DFT results

r2SCAN run on Al2W3N6 (space group P6322) finished: unit cell volume (Z = 2) = 213.4 Å³
r2SCAN+rVV10 run on monoclinic Sn2Al2CuP5 (space group C2) finished: volume of the unit cell (40 atoms) = 862.0 Å³